DFT results

RbAu(IO3)4 (C2) was studied in DFT (r2SCAN), where its heat of formation equals -0.46 eV per atom.

Measurements on Pt3Si (phase not stated) find a formation enthalpy of -211 kJ/mol (298 K). Within BEEF-vdW, Pt3Si (C2/m) is found to have a heat of formation of -0.49 eV per atom.